Simulation summary

Crystal & Symmetry & System & Method & Lowest energy found at a separation of 3.53 Å relative to the nearest-neighbor pair (charge state 0) [eV] & Lowest energy found at a separation of 3.69 Å relative to the nearest-neighbor pair (charge state 0) [eV] & Lowest energy found at a separation of 4.5 Å relative to the nearest-neighbor pair (charge state 0) [eV] & Lowest energy found at a separation of 4.75 Å relative to the nearest-neighbor pair (charge state 0) [eV] & Lowest energy found at a separation of 4.79 Å relative to the nearest-neighbor pair (charge state 0) [eV] & Lowest energy found at a separation of 4.82 Å relative to the nearest-neighbor pair (charge state 0) [eV] \\
\hline
ordered Hf$_{0.5}$Zr$_{0.5}$O$_{2}$ & Pc & zirconium-site yttrium next to oxygen-site fluorine, ordered arrangement of the alloy atoms & r2SCAN meta-GGA & 0.25 & 0.24 & 0.23 & 0.27 & 0.25 & 0.23 \\